Simulation summary

formula  space group  system  theory  result
Cs2InGaSe4  C2  -  r2SCAN+D4  volume 35.8 Å³ per atom
Ag2CdSiTe2Se2  C2  (001) surface plane, top layer half a plane of Cd, then Te  r2SCAN+rVV10  Δz of surface Cd (positive away from the slab center) -1.68 angstrom